Calculated properties

tetragonal CaSc2O (calcium scandium oxide) (space group P4/nmm), (001)-oriented surface by r²SCAN -> surface energy per unit area 0.65 J m⁻²